{"compound": "LuCuSeS", "space_group": "P3m1", "method": "r2SCAN", "total magnetic moment per atom [μB/atom]": 0.00}
{"compound": "CoFeO(PO₄)", "space_group": "C2/c, monoclinic", "method": "r2SCAN+U", "total magnetic moment per atom [μB/atom]": 0.00}
{"compound": "La₃MgN", "space_group": "Pm-3m, cubic", "method": "r2SCAN", "total magnetic moment per atom [μB/atom]": 0.00}
{"compound": "orthorhombic lanthanum gallium oxide", "space_group": "Pnma, orthorhombic", "method": "r2SCAN", "total magnetic moment per atom [μB/atom]": 0.00}
{"compound": "Sr₄Fe₃ReO₁₂", "space_group": "Im-3m, cubic", "method": "r2SCAN+U", "total magnetic moment per atom [μB/atom]": 0.00}
{"compound": "Co₂(AsO₄)Cl", "space_group": "P2₁/m, monoclinic", "method": "r2SCAN+U", "total magnetic moment per atom [μB/atom]": 0.00}
{"compound": "strontium metatantalate (SrTa₂O₆)", "space_group": "P4/mmm, tetragonal", "method": "HSE06", "total magnetic moment per atom [μB/atom]": 0.00}
{"compound": "KCu3NiO6", "space_group": "R-3m", "method": "r2SCAN", "remark": "the magnetic order is undecided", "total magnetic moment per atom [μB/atom]": 0.18}
{"compound": "HgC₂H₆", "space_group": "Pnnm, orthorhombic", "method": "r2SCAN+D3", "total magnetic moment per atom [μB/atom]": 0.00}
{"compound": "Y₂Mg₄Ga₂Si", "space_group": "Pm, monoclinic", "method": "r2SCAN", "total magnetic moment per atom [μB/atom]": 0.00}
{"compound": "millerite (nickel sulphide)", "space_group": "R3m, rhombohedral", "method": "r2SCAN", "total magnetic moment per atom [μB/atom]": 0.00}
{"compound": "BiMnO(AsO₄)", "space_group": "C2/c, monoclinic", "method": "r2SCAN+U", "total magnetic moment per atom [μB/atom]": 0.00}
{"compound": "RaSrHfSnO₆", "space_group": "Pmmm, orthorhombic", "method": "HSE06", "total magnetic moment per atom [μB/atom]": 0.00}
{"compound": "MgCd2ZnPo4", "space_group": "I-42m", "method": "r2SCAN+rVV10", "total magnetic moment per atom [μB/atom]": 0.00}
{"compound": "Cs2ThO3", "space_group": "C2/m", "method": "r2SCAN+rVV10", "total magnetic moment per atom [μB/atom]": 0.00}
{"compound": "antiperovskite Na₃OCl", "method": "HSE06+D3", "total magnetic moment per atom [μB/atom]": 0.00}